Computed values

[LDA] SrNi₅ (space group P6/mmm, hexagonal) (remark: doubtful): cell volume V = 79.71 Å³, number of formula units Z = 1, volume per atom = 13.28 Å³